{"compound": "InAlSe2S", "space_group": "C2/m", "method": "r2SCAN+rVV10", "unit cell volume (20 atoms) [Å³]": 482.8}
{"compound": "WV", "space_group": "Fd-3m", "method": "PET-MAD-S 1.6 (machine-learned potential)", "unit cell volume (Z = 8) [Å³]": 237.1, "volume per atom [Å³]": 14.82}
{"compound": "La2HfN2Te2", "space_group": "I4/mmm", "method": "r2SCAN+rVV10", "unit cell volume (Z = 2) [Å³]": 312.5}
{"compound": "Nb5Se4", "space_group": "I4/m", "method": "r2SCAN", "unit cell volume (18 atoms) [Å³]": 340.9, "volume per atom [Å³]": 18.94}
{"compound": "thallium indium disulfide (TlInS2)", "space_group": "I4cm", "method": "r2SCAN", "unit cell volume (Z = 4) [Å³]": 418.6, "volume per atom [Å³]": 26.16}
{"compound": "ZrHfCN", "space_group": "I-4m2", "method": "r2SCAN", "unit cell volume [Å³]": 196.9, "number of atoms in the cell": 16, "volume per atom [Å³]": 12.31}
{"compound": "LaCo6Ga12", "space_group": "R-3m", "method": "r2SCAN", "unit cell volume (hexagonal axes, Z = 3) [Å³]": 857.9, "volume per atom [Å³]": 15.05}
{"compound": "Ni3N", "space_group": "P6322", "method": "PBEsol", "unit cell volume [Å³]": 75.88, "number of formula units Z": 2}
{"compound": "Fe3CoNi3", "space_group": "Cm", "method": "PBEsol", "unit cell volume [Å³]": 150.4, "number of atoms in the cell": 14}
{"compound": "tin dioxide (SnO2)", "space_group": "I-4", "method": "r2SCAN", "unit cell volume [Å³]": 559.9, "number of atoms in the cell": 24}
{"compound": "gamma-Si3N4", "space_group": "Fd-3m", "method": "r2SCANh", "unit cell volume [Å³]": 458.6, "number of atoms in the cell": 56}
{"compound": "Hf3TiO8", "space_group": "P-1", "method": "r2SCAN", "unit cell volume [Å³]": 267.1, "number of formula units Z": 2}
{"compound": "Sr8Pt7ZrTe8O48", "space_group": "P312", "method": "r2SCANh", "unit cell volume [Å³]": 1020, "number of formula units Z": 1, "volume per atom [Å³]": 14.17}
{"compound": "ScMn5Sn2C2", "space_group": "I4/mmm", "method": "PET-OMat-S (machine-learned potential)", "unit cell volume [Å³]": 263.1, "number of formula units Z": 2, "volume per atom [Å³]": 13.15}
{"compound": "beta-ZrSi", "space_group": "Cmcm", "method": "PBEsol", "unit cell volume (8 atoms) [Å³]": 138.1, "volume per atom [Å³]": 17.27}
{"compound": "Mg3YTe4", "space_group": "Cmmm", "method": "LDA", "unit cell volume [Å³]": 418.9, "number of atoms in the cell": 16}
{"compound": "Ge7Si3", "space_group": "R3m", "method": "PET-MAD-S 1.6 (machine-learned potential)", "unit cell volume (hexagonal axes) [Å³]": 659.7, "number of formula units Z": 3}
{"compound": "MgGa2GeN4", "space_group": "I-42m", "method": "r2SCAN", "unit cell volume (16 atoms) [Å³]": 184.5}
{"compound": "ordered In0.5Ga1.5Al2NP3", "space_group": "Cm", "method": "r2SCAN", "unit cell volume (32 atoms) [Å³]": 600.0}
{"compound": "ordered Hf0.25Zr0.5Ti0.25N", "space_group": "P-6m2", "method": "HSE06", "unit cell volume (8 atoms) [Å³]": 89.45, "volume per atom [Å³]": 11.18}
{"compound": "YPd", "space_group": "Cmcm", "method": "BEEF-vdW", "unit cell volume [Å³]": 183.3, "number of formula units Z": 4}
{"compound": "C6H18B3Cl6N3Ge3", "space_group": "R3c", "method": "SevenNet-0+D3(BJ) (machine-learned potential)", "unit cell volume (hexagonal axes, 234 atoms) [Å³]": 2865, "volume per atom [Å³]": 12.24}
{"compound": "MgTaRu2", "space_group": "Fm-3m", "method": "BEEF-vdW", "unit cell volume [Å³]": 247.4, "number of atoms in the cell": 16, "volume per atom [Å³]": 15.46}
{"compound": "Zn4SSe3", "space_group": "Cm", "method": "PBE", "unit cell volume [Å³]": 363.8, "number of formula units Z": 2}
{"compound": "Ti2Pt2AlSb", "space_group": "I-42d", "method": "PBEsol", "unit cell volume [Å³]": 444.8, "number of atoms in the cell": 24}
{"compound": "Gd2Ni2O5", "space_group": "Ima2", "method": "r2SCAN+U", "unit cell volume (Z = 4) [Å³]": 448.2}
{"compound": "tungsten(VI) oxide (WO3)", "space_group": "P4/nmm", "method": "MACE-MPA-0 (machine-learned potential)", "unit cell volume [Å³]": 115.7, "number of formula units Z": 2}
{"compound": "Ag2Ga2Se3S", "space_group": "C2", "method": "r2SCAN", "unit cell volume [Å³]": 382.2, "number of formula units Z": 2}
{"compound": "La3YSc2O9", "space_group": "P3m1", "method": "HSE06", "unit cell volume [Å³]": 211.6, "number of formula units Z": 1}
{"compound": "Ti3CdN", "space_group": "Pm-3m", "method": "r2SCAN", "unit cell volume [Å³]": 72.40, "number of atoms in the cell": 5, "volume per atom [Å³]": 14.48}
{"compound": "BaSeS", "space_group": "Cmcm", "method": "HSE06+D3", "unit cell volume [Å³]": 365.2, "number of atoms in the cell": 12, "volume per atom [Å³]": 30.43}
{"compound": "AgCuZnSiSe4", "space_group": "I-4", "method": "SOGGA11", "unit cell volume [Å³]": 368.9, "number of atoms in the cell": 16}